DFT results

bixbyite In2O3 in Ia-3, substitutional cadmium impurity at the indium site (CdIn), Wyckoff 24d, x = 0.28, y = 0, z = 0.25, optimal growth conditions for forming this defect
functional: r2SCAN with HSE06 band edges
midgap formation energy: 1.73 eV

m-ZrO2, substitutional samarium impurity at the zirconium site (SmZr), defect formation energy minimized over growth conditions
functional: r2SCAN with HSE06 band edges
remark: further charges may be stable
midgap formation energy: 0.37 eV